At the r2SCAN+rVV10 with HSE06 band edges level, cubic NaF(100) on hexagonal InGaO3(10-12) shows a valence band offset ΔEv (positive if lower in InGaO3) of -2.77 eV and a conduction band offset ΔEc (positive if lower in InGaO3) of 2.77 eV.

According to r2SCAN+rVV10 with HSE06 band edges, orthorhombic Mg2SiO4(010) on monoclinic ScNbO4(010) has a valence band offset ΔEv (positive if lower in ScNbO4) of 0.170 eV and a conduction band offset ΔEc (positive if lower in ScNbO4) of 1.82 eV.

At the r2SCAN+rVV10 with HSE06 band edges level, hexagonal AlN(0001)A on trigonal SnS2(0001) shows a valence band offset ΔEv (positive if lower in SnS2) of -1.56 eV and a conduction band offset ΔEc (positive if lower in SnS2) of 1.80 eV.

At the r2SCAN+rVV10 with HSE06 band edges level, cubic K2PdCl6(100) on cubic BaSnO3(100), lattice match 2 shows a valence band offset ΔEv (positive if lower in BaSnO3) of -0.809 eV and a conduction band offset ΔEc (positive if lower in BaSnO3) of -1.26 eV.

According to r2SCAN+rVV10 with HSE06 band edges, hexagonal SrAs(10-10) on cubic Dy2O3(110) (remark: 4f levels left out) has a valence band offset ΔEv (positive if lower in Dy2O3) of 3.40 eV and a conduction band offset ΔEc (positive if lower in Dy2O3) of -1.52 eV.

According to r2SCAN+rVV10 with HSE06 band edges, orthorhombic TlI(010) on tetragonal CuInSe2(101) has a valence band offset ΔEv (positive if lower in CuInSe2) of -0.711 eV and a conduction band offset ΔEc (positive if lower in CuInSe2) of 0.798 eV.

According to r2SCAN+rVV10 with HSE06 band edges, cubic ZnTe(111)A on rhombohedral Bi2GeTe4(0001), lattice match 2 has a valence band offset ΔEv (positive if lower in Bi2GeTe4) of 0.653 eV and a conduction band offset ΔEc (positive if lower in Bi2GeTe4) of 2.34 eV.

According to r2SCAN+rVV10 with HSE06 band edges, cubic ZnSe(100) on orthorhombic K2PtS2(011) has a valence band offset ΔEv (positive if lower in K2PtS2) of 0.32 eV and a conduction band offset ΔEc (positive if lower in K2PtS2) of 0.26 eV.

At the r2SCAN+rVV10 with HSE06 band edges level, rhombohedral Ga2O3(0001) on hexagonal CdS(0001)A shows a valence band offset ΔEv (positive if lower in CdS) of -1.08 eV and a conduction band offset ΔEc (positive if lower in CdS) of 1.37 eV.

At the r2SCAN+rVV10 with HSE06 band edges level, tetragonal Ga2Te5(101) on monoclinic Cu2SiSe3(010) shows a valence band offset ΔEv (positive if lower in Cu2SiSe3) of -0.38 eV and a conduction band offset ΔEc (positive if lower in Cu2SiSe3) of -0.30 eV.

At the r2SCAN+rVV10 with HSE06 band edges level, monoclinic HfSe3(001) on tetragonal ThOSe(001) shows a valence band offset ΔEv (positive if lower in ThOSe) of 0.58 eV and a conduction band offset ΔEc (positive if lower in ThOSe) of 0.10 eV.

According to r2SCAN+rVV10 with HSE06 band edges, orthorhombic GeSe(100) on TiO2(100) [P4_2/mnm] has a valence band offset ΔEv (positive if lower in TiO2) of 2.99 eV and a conduction band offset ΔEc (positive if lower in TiO2) of 0.947 eV.

According to r2SCAN+rVV10 with HSE06 band edges, cubic Si(111) on rhombohedral NaNO3(0001) has a valence band offset ΔEv (positive if lower in NaNO3) of 3.34 eV and a conduction band offset ΔEc (positive if lower in NaNO3) of -0.678 eV.

At the r2SCAN+rVV10 with HSE06 band edges level, cubic SrF2(111) on orthorhombic SrCaSi(001) shows a valence band offset ΔEv (positive if lower in SrCaSi) of -7.10 eV and a conduction band offset ΔEc (positive if lower in SrCaSi) of 1.13 eV.

According to r2SCAN+rVV10 with HSE06 band edges, cubic KF(100) on hexagonal CaP(10-10) has a valence band offset ΔEv (positive if lower in CaP) of -7.27 eV and a conduction band offset ΔEc (positive if lower in CaP) of 0.101 eV.

At the r2SCAN+rVV10 with HSE06 band edges level, trigonal La2O2S(0001) on orthorhombic LaOS(111), lattice match 2 shows a valence band offset ΔEv (positive if lower in LaOS) of -0.980 eV and a conduction band offset ΔEc (positive if lower in LaOS) of 0.589 eV.